Calculated properties

* lutetium zirconium ruthenium boride LuZrRu6B (F-43m): DFT-r2SCAN density 11.19 g/cm³, cohesive energy 6.28 eV/atom, states at Fermi level 1.36 per eV per atom